DFT results

1. trigonal BiSnCu2 [P3m1]: N12 (remark: doubtful: it includes the strain energy of another functional's geometry) ΔE relative to the P-3m1 ordered structure (50% unlike pairs) -1.513 meV atom⁻¹